First-principles data

* BaCuSeF (P4/nmm), copper vacancy: DD-RSH-CAM transition level above valence band (0/-1) 0.10 eV, transition level below conduction band (0/-1) 3.32 eV
* alpha-quartz SiO2 (P3221), N on O's site next to interstitial Cu: HSE06 hybrid DFT transition level above valence band (+2/+1) 0.69 eV, transition level below conduction band (+2/+1) 7.09 eV, transition level above valence band (+1/0) 2.91 eV, transition level below conduction band (+1/0) 4.88 eV
* GeS2 (I-42d), Co on Ge's site: HSE06 hybrid DFT transition level above valence band (+1/0) 0.03 eV, transition level below conduction band (+1/0) 3.67 eV, transition level above valence band (0/-1) 0.91 eV, transition level below conduction band (0/-1) 2.79 eV, transition level above valence band (-1/-2) 2.02 eV, transition level below conduction band (-1/-2) 1.68 eV
* NdGa3(BO3)4 (R32), Ga vacancy: r2SCAN with HSE06 band edges (remark: 4f levels left out) transition level above valence band (-2/-3) 2.57 eV, transition level below conduction band (-2/-3) 4.07 eV
* indium gallium zinc oxide (R3m), beryllium incorporated on the indium sublattice: DD-RSH-CAM transition level above valence band (+3/+2) 1.61 eV, transition level below conduction band (+3/+2) 2.86 eV, transition level above valence band (+2/+1) 1.97 eV, transition level below conduction band (+2/+1) 2.50 eV, transition level above valence band (+1/0) 2.15 eV, transition level below conduction band (+1/0) 2.32 eV
* tetragonal perovskite lead titanate, oxygen interstitial: HSE06 hybrid DFT transition level above valence band (0/-2) 1.39 eV, transition level below conduction band (0/-2) 1.73 eV
* copper titanium selenide Cu2TiSe3 (C2/m), fluorine incorporated on the selenium sublattice, 4i site at (0.09, 0, 0.84): HSE06 hybrid DFT (remark: further charges may be stable) transition level above valence band (+1/0) 0.74 eV, transition level below conduction band (+1/0) 0.10 eV
* 2H-tungsten disulfide (P63/mmc), ruthenium in an interstitial position: HSE06 hybrid DFT transition level above valence band (-1/-2) 1.45 eV, transition level below conduction band (-1/-2) 0.14 eV
* zinc-blende gallium arsenide, oxygen incorporated on the arsenic sublattice neighboring tellurium incorporated on the arsenic sublattice: HSE06 hybrid DFT (remark: the host may rearrange around O_As–Te_As(0)) transition level above valence band (+2/0) 0.48 eV, transition level below conduction band (+2/0) 0.87 eV
* GeTa2O6 (Cc), tungsten incorporated on the tantalum sublattice, crystallographic site 4a located at 0.33, 0.25, 0.03: HSE06 hybrid DFT transition level above valence band (+1/0) 2.06 eV, transition level below conduction band (+1/0) 1.24 eV, transition level above valence band (0/-1) 2.62 eV, transition level below conduction band (0/-1) 0.68 eV
* amorphous Si4O5N2, Ge on Si's site, mean over sites: HSE06 hybrid DFT (remark: this method failed its lab check in oxides; a learned potential made the glass; HSE06 spreads holes too much in silica) transition level above valence band (0/-1) 4.31 eV, transition level below conduction band (0/-1) 1.15 eV, transition level above valence band (-1/-2) 3.91 eV, transition level below conduction band (-1/-2) 1.55 eV, transition level above valence band (0/-2) 4.11 eV, transition level below conduction band (0/-2) 1.35 eV
* tin(II) oxysulfate (P-421c), copper in an interstitial position: HSE06 hybrid DFT transition level above valence band (+2/+1) 1.08 eV, transition level below conduction band (+2/+1) 3.52 eV, transition level above valence band (+1/-1) 3.07 eV, transition level below conduction band (+1/-1) 1.52 eV
* magnesium heptaboride (Imma), hydrogen in an interstitial position: r2SCAN with HSE06 band edges transition level above valence band (+1/-1) 2.02 eV, transition level below conduction band (+1/-1) 0.13 eV
* bismuth rhodium selenide BiRhSe (P213), arsenic incorporated on the selenium sublattice: HSE06 hybrid DFT transition level above valence band (0/-1) 0.00 eV, transition level below conduction band (0/-1) 0.70 eV
* potassium hexahydroxoplumbate(IV) (R-3), potassium vacancy: r2SCAN with HSE06 band edges (remark: further charges may be stable) transition level above valence band (0/-1) 1.55 eV, transition level below conduction band (0/-1) 2.25 eV
* SrAgAsO4 (Cmcm), hydrogen in an interstitial position: HSE06 hybrid DFT (remark: further charges may be stable) transition level above valence band (+1/-1) 3.04 eV, transition level below conduction band (+1/-1) 0.08 eV